Calculated properties

SnS (stannous sulfide) (space group R3m) / r2SCAN+rVV10 / splitting of the top two valence bands 2.85 eV
silver gold tin selenide (AgAuSn2Se4) (space group Fmm2) / r2SCAN+rVV10 / ΔEf -0.18 eV per atom
V13Mo3 (space group Amm2) / r2SCAN / unscreened plasma energy of the conduction electrons 6.36 eV / minimum Drude plasma frequency over polarization directions 6.30 eV / ħω of the lowest plasmon 10.90 eV / plasmonic FOM (−Re ε/Im ε) at 633 nm 0.03 / solar-weighted absorptance of an optically thick sample 35 % / luminous transmittance T_lum for a 10 nm thin film 17 %
Mg-Ir-Zn compound Mg2Ir2Zn (space group P4/mbm) / r2SCAN / net magnetization 0.076 T / spin polarization at the Fermi level -65 %
Y-Pt-In compound YPt2In7 (space group I4/mmm) / r2SCAN / absorption cross section per unit volume of a small sphere in water from 400 to 700 nm 15 μm²/μm³ / absorption cross section per unit volume of a small sphere in water from 700 to 1350 nm 4.7 μm²/μm³
silver gold germanide (AgAu4Ge) (space group Amm2) / r2SCAN / V/N 17.6 Å^3/atom
Hf3B (space group Pnma), compare: mixture / BEEF-vdW against the same mixture relaxed again / BEEF-vdW energy relative to the mixture of competing phases 20 meV per atom
barium gallium fluoride (BaGaF5) (space group P2_12_12_1), O replacing F, Wyck. 4a, frac. coords. 0.02 0.86 0.0 / r2SCAN with HSE06 band edges / (3+/2+) triple donor level below the conduction band 8.36 eV / (2+/+) double donor level below the conduction band 7.64 eV / (+/0) donor level above the valence band 1.83 eV / (+/0) donor level below the conduction band 6.71 eV